ordered YTe₀.₂₅Se₀.₅S₀.₂₅ in P2/m, #10 by r2SCAN meta-GGA -> energy above hull 60 meV/atom, cohesive energy 5.27 eV/atom, states at Fermi level 0.34 per eV per atom, unenhanced Sommerfeld coefficient 1.58 mJ/(mol K²), density 5.66 g/cm³, formation energy with spin-orbit coupling -1.924 eV/atom
titanium niobium boride Ti₃Nb₂B₆ in Cmmm, #65 by r2SCAN meta-GGA -> energy above hull 0.0 meV/atom, cohesive energy 6.77 eV/atom, states at Fermi level 0.30 per eV per atom, unenhanced Sommerfeld coefficient 7.8 mJ/(mol K²), density 5.77 g/cm³